Computed values

## Ga2SSe2 (Imm2)
PBEsol+D3 results
volume of the unit cell: 228.0 Å³
number of formula units Z: 2
volume per atom: 22.80 Å³

## NiAs-type CrTe
DFT-PBE results
volume of the unit cell (Z = 2): 92.88 Å³

## alpha-PbO2-type TiO₂
rigid-ion Morse (force field) results
volume of the unit cell: 124.9 Å³
number of atoms in the cell: 12

## Na₄Y₂ScInS₈ (C2/m)
DFT-PBEsol results
volume of the unit cell (32 atoms): 677.2 Å³

## Cu2As (P4/nmm)
DFT-r2SCAN results
volume of the unit cell (Z = 2): 83.96 Å³

## MgYZn4 (Immm)
DFT-HSE06 results
volume of the unit cell: 229.8 Å³
number of atoms in the cell: 12

## Zr₄NiGa (P4/mcc)
DFT-r2SCAN results
volume of the unit cell: 233.0 Å³
number of atoms in the cell: 12
volume per atom: 19.41 Å³

## ScYIr₄ (F4̄3m)
mBEEF results
volume of the unit cell: 402.1 Å³
number of atoms in the cell: 24

## Ca₂CrP₃ (P1̄)
r2SCAN+rVV10 results
volume of the unit cell (12 atoms): 241.5 Å³
volume per atom: 20.12 Å³

## CsAuO (Cmcm)
DFT-PBEsol results
volume of the unit cell (12 atoms): 357.0 Å³

## InB₂N₃ (P3m1)
SevenNet-l3i5 (machine-learned potential) results
volume of the unit cell (Z = 2): 107.1 Å³

## BaNiGa₂ (Cmcm)
PET-OMat-S (machine-learned potential) results
volume of the unit cell (Z = 4): 360.1 Å³

## TiWCu2 (P4mm)
DFT-PBEsol results
volume of the unit cell: 54.93 Å³
number of formula units Z: 1

## Cr3Si-type Mo₃Sn
PET-OMat-S (machine-learned potential) results
volume of the unit cell (8 atoms): 133.2 Å³

## cubic ZrCuF₆
SevenNet-l3i5 (machine-learned potential) results
volume of the unit cell: 537.7 Å³
number of atoms in the cell: 32

## Cr₅B₃ (I4/mcm)
DFT-PBE results
volume of the unit cell: 293.8 Å³
number of atoms in the cell: 32

## Li₅BCH₂ (P3̄m1)
DFT-r2SCAN results
volume of the unit cell (Z = 2): 178.7 Å³

## Pd5InAs (P4/mmm)
r2SCAN+rVV10 results
volume of the unit cell: 111.6 Å³
number of atoms in the cell: 7
volume per atom: 15.94 Å³

## Rb₃Pt₂Sc₃S₁₀ (C2/m)
r2SCAN+rVV10 results
volume of the unit cell (Z = 2): 893.5 Å³

## AuIn2SnBi (P3m1)
DFT-HSE06 results
volume of the unit cell (5 atoms): 136.7 Å³
volume per atom: 27.34 Å³

## Cu2ZrIn (Fm-3m)
DFT-r2SCAN results
volume of the unit cell (Z = 4): 260.5 Å³

## PbCrS₂ (P4/nmm)
PET-OMat-S (machine-learned potential) results
volume of the unit cell: 182.1 Å³
number of formula units Z: 2

## MgPSe (Pmn2₁)
vdW-DF2 results
volume of the unit cell: 138.1 Å³
number of atoms in the cell: 6

## Ni₄MgGe (P6̄m2)
PET-OMat-S (machine-learned potential) results
volume of the unit cell (6 atoms): 72.70 Å³
volume per atom: 12.12 Å³

## Ta₃W₂Ti (P4/mmm)
DFT-r2SCAN results
volume of the unit cell (Z = 1): 102.5 Å³

## ZrGe₂O₆ (C222)
DFT-PBEsol results
volume of the unit cell (Z = 2): 351.0 Å³

## Li₃CuO₂ (Ibam)
DFT-r2SCAN results
volume of the unit cell: 218.9 Å³
number of formula units Z: 4

## Nb₂HgZn₂Al₂Si₂ (Cmcm)
DFT-r2SCAN results
volume of the unit cell: 2366 Å³
number of formula units Z: 16

## AlBN₂ (P3m1)
AM05 results
volume of the unit cell (Z = 1): 32.92 Å³
volume per atom: 8.229 Å³

## Mg5ZnO6 (C2/m)
rigid-ion Morse (force field) results
volume of the unit cell: 226.8 Å³
number of formula units Z: 2

## SnCuO₂ (P4mm)
PBE+D3(BJ) results
remark: doubtful: it relaxed to a cell whose proportions differ from the given one's by over 8%
volume of the unit cell: 60.36 Å³
number of formula units Z: 1

## K₂HgF₆ (Fm3̄m)
DFT-r2SCAN results
volume of the unit cell: 595.4 Å³
number of formula units Z: 4